compound	symmetry	case	method	remark	result
Mo2CrTaN4	P-3m1	-	DFT-PBEsol	without LO-TO splitting	highest-frequency Γ mode without LO–TO splitting 613 cm⁻¹
BaZr2N3	P-3m1	-	r2SCAN, from the optical spectrum	-	Drude plasma frequency 4.21 eV
orthorhombic ScSnSe3	#36	-	r2SCAN+rVV10	-	partial DOS of Sc 3d states at E_F per eV and Sc atom 0.12; partial DOS of Sn 5s states at E_F per eV and Sn atom 0.22; partial DOS of Sn 5p states at E_F per eV and Sn atom 0.099; partial DOS of Se 4p states at E_F per eV and Se atom 0.15
tetragonal BaCu2O2	#141	C_O, optimal growth conditions for forming the defect	r2SCAN with HSE06 band edges	-	formation energy at the VBM for charge state -2 12.22 eV
La2Pd4InGa3	P-4m2	-	DFT-r2SCAN	-	formation energy -0.84 eV atom⁻¹
tetragonal Co2Ni9Ga	#123	-	DFT-r2SCAN	-	site-projected magnetic moment of Co 2.08 μ_B
tetragonal Ti5NiIr4	#123	-	DFT-r2SCAN	-	DOS at the Fermi level 0.95 per eV per atom
orthorhombic KLu2F7	#65	-	DFT-r2SCAN	-	formation energy relative to the convex hull 33 meV atom⁻¹; cohesive energy per atom 5.69 eV atom⁻¹; crystal density 5.40 g/cm³
triclinic InAlSnO5	#2	-	r2SCAN+rVV10	-	formation energy -2.29 eV atom⁻¹
orthorhombic AgBiSe3	#63	-	r2SCAN+rVV10	-	shortest Se–Se bond length 2.41 Å; closest Ag–Se contact distance 2.62 Å; closest Bi–Se contact distance 2.84 Å
monoclinic LiNb10O18	#14	-	DFT-r2SCAN	-	closest Nb–O contact distance 1.91 Å; closest Li–O contact distance 2.74 Å
Fe(N2H4)(PO4)	Pccn	-	DFT-r2SCAN	-	conduction-band density-of-states effective mass 29 m_e; effective conduction band density of states (300 K) 3.8e+21 per cm³; energy separation to the next conduction band of the same spin 0.00 eV; hole mass 1.6 m_e; valence-band density-of-states effective mass 1.6 m_e; hole effective density of states (Nv) at room temperature 5.3e+19 per cm³